{"formula": "HfMnB", "sg": "P6̄2m", "xc": "GGA-PBE", "remark": "another spin order may be lower", "total spin moment per formula unit [μB]": 1.46}
{"formula": "ThNTe", "sg": "P4/nmm", "xc": "r2SCAN meta-GGA", "total spin moment per formula unit [μB]": 0.50}
{"formula": "CuTaCo₂", "sg": "P4/mmm", "xc": "WC", "net magnetic moment [μB/formula unit]": 0.00}
{"formula": "MoMnIrSi", "sg": "Imm2", "xc": "AM05", "remark": "doubtful; another spin order may be lower", "magnetic moment [μB per formula unit]": 2.16}
{"formula": "Ge₂AsS₂", "sg": "C2/m", "xc": "rev-vdW-DF2", "total spin moment per formula unit [μB]": 0.00}
{"formula": "RuTi2O6", "sg": "P312", "xc": "GGA-PBEsol", "remark": "another spin order may be lower", "total spin moment [μB/formula unit]": 1.91}
{"formula": "HoCsSe₂", "sg": "R3̄m", "xc": "HSE06 hybrid DFT", "remark": "another spin order may be lower", "magnetic moment per formula unit [μB]": 4.0}
{"formula": "Yb₅Ge₃", "sg": "P6₃/mcm", "xc": "r2SCAN meta-GGA", "magnetic moment [μB/formula unit]": 1.38}
{"formula": "Mg4SiTe6", "sg": "Cc", "xc": "r2SCANh", "magnetic moment per formula unit [μB]": 0.00}
{"formula": "CoNi2", "sg": "P-3m1", "xc": "r2SCAN meta-GGA", "net moment [μB/formula unit]": 3.20}
{"formula": "MnFeAs₄", "sg": "P2/m", "xc": "r2SCAN meta-GGA", "magnetic moment [μB per formula unit]": 0.00}
{"formula": "Na₂CoSiO₄", "sg": "Pc", "xc": "r2SCAN+U", "net magnetic moment [μB per formula unit]": 0.00}